First-principles data

| Formula | Symmetry | Case | Method | Remark | Result | experiment |
|---|---|---|---|---|---|---|
| lithium metaborate | P4₁2₁2 | (100)-oriented surface | r2SCAN meta-GGA | - | valence band maximum below the vacuum level 6.16 eV | - |
| AgCuRh₂Zr₈ | Pmma | periodic 2/2 multilayer | r2SCAN meta-GGA | - | average volume per atom 19.7 A^3/atom | - |
| UO₂(NO₃)₂·6H₂O | Cmc2₁ | - | r2SCAN+rVV10 | - | U-site V_zz 103 ×10²¹ V/m²; EFG asymmetry parameter η at the U site 0.43 | - |
| I₆Li₂RbSb | R-3 | - | r2SCAN+rVV10 shifted to the HSE06 gap | - | direct absorption onset at α = 1 μm⁻¹ 3.36 eV; calculated absorption threshold measured from the band-gap energy 0.08 eV; direct absorption onset at α = 10 μm⁻¹ 3.37 eV; direct-transition absorption coefficient α(589 nm) 0.00 per μm; ideal solar cell efficiency for a 0.5 μm thick absorber with direct absorption only 1.9 % | - |
| Au₃HfTe₄ | P-43m | - | r2SCAN+rVV10 | metallic, and in good metals electrons carry most of the heat | Pugh ratio (K/G) 2.00; speed of longitudinal sound waves 2.44 km/s; transverse wave speed c_T 1.34 km/s; average speed of sound 1.49 km/s; θ_D 144 K; κ_min 0.30 W/m·K | - |
| V3Se2S2 | C2/m | - | r2SCAN meta-GGA | - | ΔE_f -1.18 eV/atom | - |
| Au₅HfMg₄ | P4/mmm | - | r2SCAN meta-GGA | - | volume-normalized absorption cross section of a small nanosphere in water (400–700 nm) 16 μm²/μm³; volume-normalized absorption cross section of a small nanosphere in water (700–1350 nm) 2.9 μm²/μm³ | - |
| Cl₅Cs₂Eu | Pnma | - | r2SCAN+rVV10 | - | ΔE_hull 12 meV atom⁻¹; cohesion energy 3.72 eV/atom; D_calc 3.67 g cm⁻³ | - |
| B₆O₁₈Sr₇Zr | R-3 | N substituting for O, Wyckoff position 18f (0.04, 0.16, 0.38), at the chemical potential limit most favorable to the defect | r2SCAN with HSE06 band edges | - | defect formation energy ΔH_D,q (q = +1, E_F = E_V) 1.88 eV; defect formation energy ΔH_D,q (q = 0, E_F = E_V) 2.50 eV; defect formation energy ΔH_D,q (q = -1, E_F = E_V) 4.76 eV | - |
| ordered Rb₄PtAs₁.₅P₀.₅ | Cm | - | MACE-MPA-0 (machine-learned potential) | - | ΔE_f -0.38 eV/atom | - |
| AlHfIrRu | F-43m | [111] axis strained by +2%, remaining dimensions unchanged | r2SCAN meta-GGA | doubtful: the gap is so narrow that the bands may be crossed or inverted | calculated band-gap energy 0.05 eV | - |
| Cl₁₈Cs₂Nb₆Pb | R-3 | - | r2SCAN+rVV10 | - | average Bader charge of Cs 0.88 e; average Bader charge of Pb 1.36 e; average Bader charge of Nb 1.39 e; average Bader charge of Cl -0.64 e | - |
| magnesium oxide | - | - | MS2 | - | incompressibility 167 GPa | bulk modulus = 162.8 GPa (298 K, isothermal) |
| γ-brass Cu₅Zn₈ | - | - | r2SCAN meta-GGA | - | orbital-resolved DOS at E_F for Cu 3d (eV⁻¹ per Cu atom) 0.042; orbital-resolved DOS at E_F for Zn 3d (eV⁻¹ per Zn atom) 0.004 | - |
| ordered CsRbTe₀.₅Se₀.₅ | P4mm | - | r2SCAN+rVV10 | - | calculated band-gap energy 2.08 eV | - |
| Hf₁₁N₄₀TaZn₁₉Zr₈ | Cm | - | r2SCAN meta-GGA | - | total magnetic moment per atom 0.00 μB per atom | - |
| MnNbNi₂ | P4/mmm | - | r2SCAN meta-GGA | - | orbital-resolved DOS at E_F for Nb 4d (eV⁻¹ per Nb atom) 0.42; orbital-resolved DOS at E_F for Mn 3d (eV⁻¹ per Mn atom) 0.37; orbital-resolved DOS at E_F for Ni 3d (eV⁻¹ per Ni atom) 0.35 | - |
| amorphous LaAlHfON (31.3 at.% La, 6.5 at.% Al, 5.7 at.% Hf, 33.3 at.% O and 23.2 at.% N) | - | - | r2SCAN+rVV10 | a learned potential made the glass | material density 6.305 g cm⁻³; modulus of elasticity in tension 83.196 GPa; average number of nearest neighbors per cation 5.536; average bond length 2.380 angstrom; formation energy -2.695 eV/atom | - |
| AsFSrZn | P4/nmm | (101)-oriented surface, As termination above ZnF | r2SCAN meta-GGA | - | perpendicular relaxation of the outermost arsenic atoms away from the slab's central plane 0.01 angstrom | - |
| amorphous IZO (Zn:In = 58:42) | - | - | r2SCAN with HSE06's shift | a learned potential made the glass | index of refraction at 633 nm 2.174 | - |
| inverse spinel CuFe2O4 | Imma | - | r2SCAN+U and HSE06 | - | frequency of the strongest IR mode 550 cm⁻¹; absolute infrared intensity of the most intense band 1284 km/mol; total integrated IR intensity 5953 km/mol; highest polar LO phonon frequency 719 cm⁻¹ | - |
| In₄Rh₅Y | P4/mmm | - | r2SCAN meta-GGA | - | per-atom electron population of the occupied Y(4d) states 2.0; centroid of the occupied Y 4d PDOS (E_F = 0) -2.80 eV; per-atom electron population of the occupied Rh(4d) states 8.5; centroid of the occupied Rh 4d PDOS (E_F = 0) -2.51 eV; per-atom electron population of the occupied In(5s) states 1.0; centroid of the occupied In 5s PDOS (E_F = 0) -6.88 eV | - |
| γ-sodium aluminate | - | - | r2SCAN meta-GGA | - | n_o 1.579; n (E ∥ c) 1.565 | NaAlO2 (Pna21): refractive index = 1.566 (at 589 nm) |
| Mg₃SSe₂ | Cc | F substituting for S | r2SCAN+rVV10 with HSE06 band edges | - | (+1/0) donor level above the valence band 3.06 eV; (+1/0) donor level below the conduction band 0.79 eV; (0/-1) acceptor level above the valence band 3.51 eV; (0/-1) acceptor level below the conduction band 0.34 eV | - |
| O₆Ra₄Ti | I4/mmm | - | r2SCAN meta-GGA | - | total magnetic moment per atom 0.00 μB per atom | - |
| LaSb₃TeTh₂ | Cc | - | HSE06 hybrid DFT | - | calculated smallest direct gap 0.58 eV; calculated energy gap including spin-orbit interaction 0.21 eV | - |
| tetragonal PdHg(101) on an orthorhombic Mg₂PN₃(100) substrate | - | - | r2SCAN+rVV10 | - | shortest interatomic distance across the interface 2.17 angstrom; interface dipole potential step ΔV 1.65 eV | - |
| Gd3Ga5O12 | Ia-3d | - | PBE+D3 | - | ΔE_f -2.57 eV/atom | - |
| HfNi6Si4 | P-6m2 | - | r2SCAN meta-GGA | - | density of states at the Fermi level 0.67 per eV per atom | - |
| strontium oxide | P6₃/mmc | P63/mmc starting geometry | PET-OMAD-S (machine-learned potential) | - | VRH shear modulus G 24.61 GPa; Young's modulus (Voigt–Reuss–Hill average) 66.47 GPa; relative energy (rocksalt phase = 0) 69.53 meV atom⁻¹; Poisson's ratio from the Hill-averaged bulk and shear moduli 0.350 | SrO (cubic, Fm-3m): Young's modulus = 143 GPa (polycrystal, 293 K, isotropic average from single-crystal data); SrO (rock salt, Fm-3m): Poisson's ratio = 0.212 (single crystal, 300 K, Hill average from single-crystal constants, ultrasonic pulse); SrO (rocksalt, Fm-3m): shear modulus = 59 GPa |
| cubic CuCl(110) on top of tetragonal Ga₂AsP(112) [zincblende (110)], lattice match 2 | - | - | r2SCAN+rVV10 | not checked against measurements | valence band lineup (CuCl measured from Ga₂AsP) 0.38 eV; conduction band lineup (CuCl measured from Ga₂AsP) -0.11 eV | - |
| AuIn | Cmcm | - | r2SCAN meta-GGA | - | orbital-resolved DOS at E_F for Au 5d (eV⁻¹ per Au atom) 0.064; orbital-resolved DOS at E_F for In 5s (eV⁻¹ per In atom) 0.11; orbital-resolved DOS at E_F for In 5p (eV⁻¹ per In atom) 0.29 | - |